Computed values

BaHfSe3 in R-3c
functional: SCAN+rVV10
volume of the unit cell (hexagonal axes, Z = 6): 827.3 Å³

W4S3Se5 in P3m1, #156
functional: GFN1-xTB (tight binding)
unit-cell volume: 217.3 Å³
number of formula units Z: 1

V3As2O9 in P4bm, #100
functional: r²SCAN+U
volume of the conventional unit cell (28 atoms): 367.1 Å³

La2MnAlO6 in P4/mmm, #123
functional: PET-OMat-S (machine-learned potential)
cell volume (Z = 1): 116.4 Å³
volume per atom: 11.64 Å³

MnPtTe2 in Imm2, #44
functional: PBEsol
unit cell volume (16 atoms): 338.0 Å³

In2GaSb3 in Imm2, #44
functional: PET-OMat-S (machine-learned potential)
unit cell volume: 411.2 Å³
number of formula units Z: 2

Ir4In4AlB in C2/m, #12
functional: vdW-DF-cx
unit cell volume: 337.0 Å³
number of atoms in the cell: 20

CaSnAs2O8 in C2/m
functional: MACE-MPA-0 (machine-learned potential)
unit cell volume: 347.0 Å³
number of formula units Z: 2

ordered Sc0.5Al0.5N in R-3m, #166
functional: LDA
unit cell volume (hexagonal axes): 114.5 Å³
number of atoms in the cell: 12

MgB2GeO6 in R-3, #148
functional: PBEsol
unit-cell volume (hexagonal axes): 262.0 Å³
number of atoms in the cell: 30
volume per atom: 8.734 Å³

TiSiN2O in Cc, #9
functional: SevenNet-0+D3(BJ) (machine-learned potential)
cell volume V: 283.1 Å³
number of atoms in the cell: 20
volume per atom: 14.16 Å³

MgYScCo2 in I-4m2, #119
functional: PBEsol
cell volume V: 179.1 Å³
number of atoms in the cell: 10

Mo2CrN3 in Cmc21, #36
functional: r²SCAN
unit cell volume: 225.2 Å³
number of formula units Z: 4

KTa3S6 in R-3
functional: r²SCAN+rVV10
conventional cell volume (hexagonal axes): 708.9 Å³
number of atoms in the cell: 30

Mg2Hg2Zn3S7 in Cm, #8
functional: MACE-MPA-0 (machine-learned potential)
unit-cell volume: 640.2 Å³
number of atoms in the cell: 28

Ti3Al7C2 in P-3m1, #164
functional: r²SCAN
conventional cell volume (12 atoms): 176.5 Å³
volume per atom: 14.71 Å³

ordered Cs0.5K0.5NaSe in P4mm, #99
functional: PBEsol
unit cell volume: 183.9 Å³
number of atoms in the cell: 6

ordered Cd0.8Hg0.2S0.8Se0.2 in R3m, #160
functional: PET-MAD-S 1.6 (machine-learned potential)
unit cell volume (hexagonal axes): 785.9 Å³
number of atoms in the cell: 30

sodium antimony disulfide in Cc, #9
functional: rev-vdW-DF2
cell volume: 389.3 Å³
number of formula units Z: 4

Li5AlS4 in P21/m
functional: HSE06
cell volume V (20 atoms): 330.8 Å³

IrPtO4 in Cmmm, #65
functional: MACE-MPA-0 (machine-learned potential)
unit cell volume (12 atoms): 134.6 Å³
volume per atom: 11.21 Å³

MoFe2Pt in I-4m2, #119
functional: EAM (force field)
conventional cell volume (Z = 2): 106.3 Å³
volume per atom: 13.28 Å³

rock-salt indium phosphide
functional: GFN1-xTB (tight binding)
conventional cell volume: 160.9 Å³
number of formula units Z: 4

Nb3W3Mo3MnFe2 in Imm2, #44
functional: r²SCAN
remark: doubtful
cell volume: 364.4 Å³
number of formula units Z: 2